Simulation summary

At the PBE+D3(BJ) level, ordered Ge0.5Si0.5N (R3m) shows a unit-cell volume (hexagonal axes) of 157.9 Å³ and a number of atoms in the cell of 12.
According to rVV10, C6H12AgN2O8 (P-1) has a cell volume (29 atoms) of 267.9 Å³.
At the PET-OMat-S (machine-learned potential) level, Al2GaAs3 (Imm2) shows a unit cell volume (Z = 2) of 283.6 Å³ and a volume per atom of 23.63 Å³.
According to SOGGA, Au2InPd2Sb (P-4m2) has a unit-cell volume (Z = 1) of 119.8 Å³.
At the DFT (PBEsol) level, Sc4Au3Zn (P4/mmm) shows a unit cell volume (8 atoms) of 149.1 Å³.
According to DFT (PBEsol), ordered Sn0.5Si0.5Pb (R3m) has a unit cell volume (hexagonal axes) of 810.0 Å³ and a number of atoms in the cell of 24.
According to r2SCAN+rVV10, In7GaGeSe7 (P3m1) has a volume of the conventional unit cell of 454.1 Å³ and a number of formula units Z of 1.
According to r2SCAN+rVV10, SbI3Br2Cl6 (P-1) has a unit cell volume (12 atoms) of 392.8 Å³.